First-principles data

crystal & symmetry & system & functional & remark & result & experimental value \\
\hline
Rb2LiRuBr6 & C2/m & - & r²SCAN+rVV10 & - & energy separation to the next valence band of the same spin 0.01 eV & - \\
CuPd (110)/PbF$_2$ (111) (fluorite type) interface & - & - & r²SCAN+rVV10 with HSE06 band edges & - & Schottky barrier Φ$_n$ 2.67 eV & - \\
LiB$_6$C & Amm2 & - & DFT-r2SCAN & - & linear pressure coefficient of E$_g$ -7.3 meV/GPa; calculated dE_g/d ln V 1.44 eV; calculated dE_g^dir/d ln V 1.09 eV; inverse volume compressibility 198 GPa & - \\
Ag$_2$BeSnSe$_4$ & I$\bar{4}$ & aluminum at the tin position, growth conditions giving the lowest defect formation energy & r²SCAN+rVV10 with HSE06 band edges & - & ΔH$_f$ (E$_F$ = E$_{VBM}$ + E$_g$/2) 0.18 eV & - \\
CuCrZrS$_4$ & P2/m & - & DFT-r2SCAN & - & nearest-neighbour bond length d(Cu–S) 2.34 Å; nearest-neighbour bond length d(Cr–S) 2.43 Å; nearest-neighbour bond length d(Zr–S) 2.53 Å & - \\
Ce2N2Se & P-3m1 & - & DFT-HSE06 & - & calculated E$_{gap}$ 1.90 eV & - \\
BiSnSbO$_6$ & P$\bar{3}$1c & antimony antisite on the tin site, growth conditions giving the lowest defect formation energy & r²SCAN with HSE06 band edges & - & ΔH$_f$ (E$_F$ = E$_{VBM}$ + E$_g$/2) -0.49 eV & - \\
Ba$_7$Zr(BO$_3$)$_6$ & R$\bar{3}$ & boron-site vacancy, growth conditions giving the lowest defect formation energy & r²SCAN with HSE06 band edges & - & formation energy at the VBM for charge state +2 0.81 eV; formation energy at the VBM for charge state +1 1.41 eV; formation energy at the VBM for charge state 0 2.79 eV; formation energy at the VBM for charge state -1 4.89 eV; formation energy at the VBM for charge state -2 7.97 eV; formation energy at the VBM for charge state -3 10.68 eV & - \\
HfZrV$_2$As$_2$ & I4mm & - & DFT-r2SCAN & - & Im ε$_{inter}$ at ħω = 0.5 eV 49; Im ε$_{inter}$ at ħω = 0.75 eV 31; Im ε$_{inter}$ at ħω = 1 eV 31; Im ε$_{inter}$ at ħω = 1.25 eV 28; Im ε$_{inter}$ at ħω = 1.5 eV 24; Im ε$_{inter}$ at ħω = 2 eV 24 & - \\
Ba$_2$Bi$_2$O$_5$ (100) on a Cu$_2$HgSiS$_4$ (010) substrate & - & - & r²SCAN+rVV10 & - & work of separation W$_{sep}$ 0.646 J/m2; closest atomic contact across the interface 1.64 Å; dipole-induced potential shift at the interface -2.51 eV & - \\
RbSbTe$_2$ & R$\bar{3}$m & - & DFT-r2SCAN & - & frequency of the lowest Γ-point optical mode (negative values denote imaginary frequencies) 49.46 cm⁻¹ & - \\
YZnInTe$_3$ & Cmcm & - & r²SCAN+rVV10 & - & energy above hull (E$_{hull}$) 37 meV atom⁻¹; cohesion energy 3.61 eV atom⁻¹; density ρ 5.85 g/cm3; heat of formation with spin-orbit effects included -0.907 eV atom⁻¹ & - \\
(0001)-oriented CaLa$_2$Se$_3$ surface & P$\bar{3}$m1 & a half-occupied layer of Ca termination above Se & r²SCAN+rVV10 & - & work function 2.70 eV & - \\
Pb2HgS2Br2 & C2/m & - & r²SCAN+rVV10 & - & bulk modulus B 25 GPa & - \\
BaCaAg$_2$P$_2$ & P$\bar{3}$m1 & at a temperature of 300 K & DFT-r2SCAN & - & a-axis lattice thermal conductivity of a single 100 nm grain 2.3 W/(m·K); lattice thermal conductivity along the b axis within a single 100 nm grain 2.3 W/(m·K); c-axis κ$_{ph}$ within one 100 nm crystallite 1.4 W/(m·K) & - \\
AcVAsO$_6$ & P312 & - & r²SCAN+U & - & nearest-neighbour bond length d(As–O) 1.84 Å; nearest-neighbour bond length d(V–O) 1.93 Å; nearest-neighbour bond length d(Ac–O) 2.54 Å & - \\
GaSe$_2$ & P$\bar{1}$ & at a temperature of 300 K & r²SCAN+rVV10 & - & third-order anharmonic force in classically sampled thermal configurations as a percent of the harmonic force 19; four-phonon scattering as a percentage of all scattering of heat-carrying phonons 15; coherence contribution to lattice thermal conductivity in percent 1 & - \\
matlockite-type BaClF & P4/nmm & - & DFT-HSE06 & - & bulk modulus B 43 GPa & bulk modulus 62 GPa \\
Sr$_5$CaSe$_6$ & C2/m & at a temperature of 600 K & r²SCAN+rVV10 & - & wavenumber below which vibrational modes carry 50% of the heat current 60 cm⁻¹; wavenumber below which vibrational modes carry 90% of the heat current 107 cm⁻¹ & - \\
InAlAs (In fraction 0.9375)/InAlSb (In fraction 0.25) heterojunction, strained to GaSb (001) & - & - & HSE06 + SOC & - & E$_c$(In$_{0.25}$Al$_{0.75}$Sb) - E$_c$(In$_{0.9375}$Al$_{0.0625}$As) 1.308 eV; E$_v$(In$_{0.9375}$Al$_{0.0625}$As) - E$_v$(In$_{0.25}$Al$_{0.75}$Sb) -0.405 eV; calculated bandgap of In$_{0.9375}$Al$_{0.0625}$As 0.359 eV; calculated bandgap of In$_{0.25}$Al$_{0.75}$Sb 1.262 eV & - \\
Sc$_2$O$_2$S (0001)/CdTe (111)B interface & - & - & r²SCAN+rVV10 with HSE06 band edges & - & E$_v$(Sc$_2$O$_2$S) - E$_v$(CdTe) -1.12 eV; E$_c$(Sc$_2$O$_2$S) - E$_c$(CdTe) 0.828 eV & - \\
CaY$_2$Cu$_3$ & P4/mmm & - & DFT-r2SCAN & - & G-modulus 31.1 GPa; Young's modulus E 79.5 GPa; Poisson's ratio ν 0.28; density ρ 5.32 g/cm3; inverse volume compressibility 59.8 GPa; Ranganathan–Ostoja-Starzewski anisotropy index 0.05 & - \\
ZnTe (110)/Gd interface & - & - & r²SCAN with HSE06 band edges & this method failed a lab check: a barrier's change between two contacts on one III–V crystal; this method failed a lab check: a barrier's change between two nitrides or other such compounds on Si or Ge; 4f levels left out & Schottky barrier Φ$_n$ 0.70 eV; Schottky barrier Φ$_p$ 1.26 eV & - \\
A15 Zr3Au & Pm-3n & - & LAK & - & largest local moment 0.25 μB; μ$_{0M}$ 0.00 T; absolute value of the spin polarization at E$_F$ 0.00 %; E(lowest non-FM order) − E(FM) -18 meV per magnetic atom & - \\